Simulation summary

CaMg3O4 (Cmmm)
functional: r²SCAN
centre wavenumber of the strongest Raman band: 592 cm-1
area percentage of the strongest Raman peak: 31
scattering efficiency of the strongest Raman-active phonon: 4.5 ×10⁻⁹ per cm per sr
combined scattering efficiency of all Raman-active modes: 15 ×10⁻⁹ per cm per sr
average electronic dielectric constant: 3.24

InAl3N3Sb (P3m1)
functional: GGA-PBEsol
theoretical band gap Eg: 0.0 eV

YNi2RuB (P4/mmm)
functional: r²SCAN
wavelength of the dip in R(λ): 700 nm
reflectance at the dip minimum: 53 %

Mg2TaWO6 (R3)
functional: r²SCAN+U
distance to the convex hull: 113 meV/atom
ρ_calc: 7.60 g/cm³

Cs2Mg3SnP4 (Cm), (31-1) surface
functional: r²SCAN
surface formation energy: 0.4 J/m^2

Ba2CaBi2 (Cmc21)
functional: r²SCAN+SOC
remark: The undoped crystal's own electrons and holes change the coefficient by 10 μV/K or more up to 10¹⁸ per cm³ at 900 K, and the second set's often at heavier doping and lower temperature too. Those values hang on the gap, and on giving electrons and holes the same relaxation time. r2SCAN usually makes a gap too narrow
intrinsic thermopower at 600 K: -332 μV K⁻¹
intrinsic thermopower at 900 K: -278 μV K⁻¹

La6Ge2Si (Immm)
functional: r²SCAN
ΔHf: -0.6 eV atom⁻¹

Mg4IrPtAl2 (P-6m2)
functional: GGA-PBEsol
volume per atom: 17 Å³/atom